Simulation summary

Compound; Symmetry; Method; Unit cell volume [Å³]; Number of formula units Z
rock-salt gallium(II) telluride; Fm3̄m; HISS; 199.1; 4